Q: What does hybrid DFT (HSE06) give for P_C-Vac_Si in 4H-SiC (remark: P_C–v_Si can rearrange into a lower defect; shallow levels aren't counted)?
A: The most negative stable charge state is -3 e.